Computed values

According to r²SCAN+rVV10, Hf-terminated orthorhombic perovskite-type SrHfO₃ (101) covered by V (110) (remark: this method failed a lab check: a work of adhesion's change between two substrates) has a work of separation of 2.03 J/m2, a work of adhesion (limited to the metal's work of cohesion) of 2.03 J/m2 and a wetting angle of 108 deg.